DFT results

Compound & Space group & Functional & Result \\
\hline
Sc$_2$Ge & P6$_3$/mmc, No. 194 & GGA-PBEsol & volume of the unit cell (6 atoms) 113.8 Å³; volume per atom 18.97 Å³ \\
ordered Cd$_{0.5}$Zn$_{0.5}$Se & P6$_3$mc, No. 186 & PET-MAD-S 1.6 (machine-learned potential) & volume of the unit cell 205.6 Å³; number of atoms in the cell 8 \\
BiTlTi$_6$ & Pm$\bar{3}$, No. 200 & r²SCAN & volume of the unit cell (Z = 1) 149.8 Å³ \\
NiCs$_3$O$_4$ & I$\bar{4}$2m, No. 121 & r²SCAN+rVV10 & volume of the unit cell (16 atoms) 373.3 Å³; volume per atom 23.33 Å³ \\
TiHf$_2$CN$_2$ & P3m1, No. 156 & GGA-PBEsol & volume of the unit cell 66.07 Å³; number of atoms in the cell 6; volume per atom 11.01 Å³ \\
TaTi$_5$N$_6$ & C2/m, No. 12 & r²SCAN & volume of the unit cell 232.6 Å³; number of atoms in the cell 24; volume per atom 9.693 Å³ \\
PbCu$_2$BeSe$_4$ & Ama2, No. 40 & r²SCAN & volume of the unit cell 721.3 Å³; number of atoms in the cell 32 \\
silicon(IV) oxide & Fddd, No. 70 & LDA & volume of the unit cell 642.4 Å³; number of atoms in the cell 48 \\
SrCu2Sb2 & I4/mmm & r²SCAN & volume of the unit cell 230.3 Å³; number of formula units Z 2 \\
PbB$_2$HfSe$_6$ & R$\bar{3}$, No. 148 & MACE-MPA-0 (machine-learned potential) & volume of the unit cell (hexagonal axes) 772.6 Å³; number of formula units Z 3 \\
Cu$_3$SrO$_4$ & P4/mmm, No. 123 & r²SCAN+U & volume of the unit cell (8 atoms) 106.4 Å³ \\
Sn$_2$MgBaO$_6$ & P4/mmm, No. 123 & GGA-PBEsol & volume of the unit cell (10 atoms) 133.4 Å³ \\